Calculated properties

At the DFT (r2SCAN) level, Nb4SiC2 (space group Cmcm) shows a volume of the unit cell (Z = 4) of 381.9 Å³. At the DFT (r2SCAN) level, Zr4CdC3 (space group P63/mmc) shows a volume of the unit cell (16 atoms) of 252.2 Å³ and a volume per atom of 15.76 Å³. According to DFT-PBEsol, Cs4Ag2TaNbSe8 (space group F222) has a volume of the unit cell of 2181 Å³ and a number of formula units Z of 4. According to hybrid DFT (HSE06), CsNa2TlCl4 (space group P2/m) has a volume of the unit cell (8 atoms) of 240.1 Å³. According to DFT (r2SCAN), Mg2AlTi3S8 (space group R-3m) has a volume of the unit cell (hexagonal axes, Z = 3) of 827.8 Å³. According to Stillinger-Weber (force field), Hg2Zn5S5Te2 (space group R3m) has a volume of the unit cell (hexagonal axes) of 998.0 Å³, a number of atoms in the cell of 42 and a volume per atom of 23.76 Å³. According to hybrid DFT (HSE06), Ca2HoTaO6 (space group P21/c) has a volume of the unit cell (20 atoms) of 259.8 Å³. At the r²SCAN+U level, LiMnWCl6 (space group R3) shows a volume of the unit cell (hexagonal axes) of 618.0 Å³ and a number of formula units Z of 3. According to DFT-PBEsol, Cu2HgSnS2Se2 (space group Fmm2) has a volume of the unit cell of 717.5 Å³, a number of atoms in the cell of 32 and a volume per atom of 22.42 Å³. According to DFT-PBEsol, TiMoGe4 (space group F222) has a volume of the unit cell of 364.4 Å³ and a number of formula units Z of 4. At the DFT (r2SCAN) level, CuAl5 (space group C2/m) shows a volume of the unit cell (12 atoms) of 181.6 Å³. At the r²SCAN+D3(BJ) level, Bi2S2Te (space group C2/m) shows a volume of the unit cell of 288.6 Å³ and a number of formula units Z of 2. At the rev-vdW-DF2 level, GaB7N8 (space group Imm2) shows a volume of the unit cell (32 atoms) of 312.6 Å³. At the DFT (r2SCAN) level, La2Al3Si (space group Pmm2) shows a volume of the unit cell of 146.3 Å³ and a number of atoms in the cell of 6. According to SevenNet-l3i5 (machine-learned potential), TiIrNiZn (space group I-4m2) has a volume of the unit cell of 109.5 Å³ and a number of atoms in the cell of 8. At the DFT-PBEsol level, Mg3Hf2 (space group R-3m) shows a volume of the unit cell (hexagonal axes, 15 atoms) of 333.1 Å³ and a volume per atom of 22.21 Å³.